- NaC$_6$ (P6/mmm): DFT-r2SCAN TD-DFT optical penetration depth δ$_p$ at λ = 30.4 nm 27.5 nm, TD-DFT optical penetration depth δ$_p$ at λ = 58.4 nm 7.0 nm, reflectivity at 30.4 nm (TDDFT) 0.74 %, reflectivity at 58.4 nm (TDDFT) 17.3 %
- Li12Mg6Al (R-3): DFT-r2SCAN TD-DFT optical penetration depth δ$_p$ at λ = 30.4 nm 1444.2 nm, TD-DFT optical penetration depth δ$_p$ at λ = 58.4 nm 444.5 nm, reflectivity at 30.4 nm (TDDFT) 0.00 %, reflectivity at 58.4 nm (TDDFT) 0.30 %, absorption length ratio L$_{abs}$(30.4 nm)/L$_{abs}$(58.4 nm) 3.2